{"formula": "intermetallic Y₃CuAl₅", "sg": "P6̄2m", "xc": "r²SCAN", "unscreened plasma energy of the conduction electrons [eV]": 3.33, "lowest of the three principal unscreened plasma energies [eV]": 2.89, "energy of the lowest-lying plasmon [eV]": 14.25, "αs (opaque sample) [%]": 44, "luminous transmittance of a 10 nm thick film [%]": 21, "width of the hyperbolic region [eV]": 0.00}
{"formula": "molybdenum(100) contact to ML α-In₂Se₃ (octahedral indium down)", "xc": "r²SCAN+rVV10", "remark": "the sheet didn't stay whole", "work of separation without relaxation [J/m²]": 4.935, "monolayer–substrate separation [angstrom]": 1.753, "contact work function [eV]": 3.939, "vacuum level shift on adding the 2D layer [eV]": 0.947}
{"formula": "amorphous 69.3SiO₂–30.7B₂O₃ (mol%)", "xc": "r²SCAN+rVV10", "remark": "a learned potential made the glass; the cells have voids", "speed of sound (longitudinal) [km s⁻¹]": 4.57, "S-wave velocity [km s⁻¹]": 2.70}
{"formula": "CsLaAs", "sg": "Imm2", "xc": "r²SCAN", "N(E) within ~0.2 eV of EF [states/eV per atom]": 0.781}
{"formula": "LuAsO₄ (lutetium arsenate)", "sg": "I4₁/a", "xc": "r²SCAN", "static k value": 12.2}
{"formula": "In₂Cs₂As₂O₇", "sg": "Imm2", "xc": "r²SCAN", "energy above the convex hull [meV per atom]": 70, "cohesive energy per atom [eV atom⁻¹]": 4.08, "volumetric mass density [g/cm3]": 4.24}
{"formula": "intermetallic Mn₂Fe₅Zn", "sg": "I4/mmm", "xc": "optB88-vdW", "remark": "doubtful", "net magnetization [μB per atom]": 0.82}
{"formula": "Sn₄TeS₃", "sg": "Pm", "case": "p-type conduction", "xc": "r²SCAN + SOC", "remark": "The undoped crystal's own electrons and holes change the coefficient by 10 μV/K or more up to 10¹⁸ per cm³ at 600 K and up to 10¹⁹ at 900 K, and the second set's often at heavier doping and lower temperature too. Those values hang on the gap, and on giving electrons and holes the same relaxation time. r2SCAN usually makes a gap too narrow. HSE06 gives these bands a gap of 0.66 eV", "thermoelectric power at 300 K and a carrier density of 1e+18 cm⁻³ [μV/K]": 480, "thermoelectric power at 300 K and a carrier density of 1e+19 cm⁻³ [μV/K]": 280, "thermoelectric power at 300 K and a carrier density of 1e+20 cm⁻³ [μV/K]": 85}
{"formula": "MgKSbCl₆", "sg": "P312", "xc": "GGA-PBEsol", "remark": "without LO-TO splitting", "highest Γ-point phonon frequency [cm-1]": 292}
{"formula": "Cr₂YSiC", "sg": "Cmcm", "case": "(100)-oriented surface, Cr2YSiC-terminated, with Cr2YSiC beneath", "xc": "r²SCAN", "on-site magnetic moment μ of the outermost Cr atoms [μB]": 2.22}
{"formula": "intermetallic Nb₅Ga₂Al", "sg": "I4/mcm", "xc": "r²SCAN", "worst-axis ρ0λ [×10⁻¹⁶ Ω m²]": 20.9}
{"formula": "TiHfGe₂Sb₂", "sg": "P4mm", "xc": "r²SCAN", "dNN(Ge–Ge) [angstrom]": 2.65, "nearest-neighbour Ti–Ge distance [angstrom]": 2.76, "nearest-neighbour Hf–Ge distance [angstrom]": 2.85, "nearest-neighbour Ti–Sb distance [angstrom]": 2.87, "nearest-neighbour Hf–Sb distance [angstrom]": 2.93}